Crystal & Symmetry & Method & E_hull [meV/atom] & E_coh per atom [eV atom⁻¹] & ρ_calc [g/cc] & Formation energy with SOC [eV atom⁻¹] \\
\hline
RbSnPSe4 & P21/m & r2SCAN+rVV10 & 43 & 3.26 & 4.48 & -0.587 \\